DFT results

Formula & Space group & Method & Average volume per atom [Å³/atom] \\
\hline
Cs2LiPbBr5 & Cmc21 & r2SCAN+rVV10 & 36.6 \\